First-principles data

AlGaH2Na2P2 (Cm) by PBEsol => unit-cell volume 546.2 Å³, number of atoms in the cell 32, volume per atom 17.07 Å³